Calculated properties

Crystal & Symmetry & Case & Theory & Hydrolysis energy (forming H2S) [eV per H₂O] \\
\hline
tin(II) sulfide & Pnma & anion: S & HSE06+D3 & 0.42 \\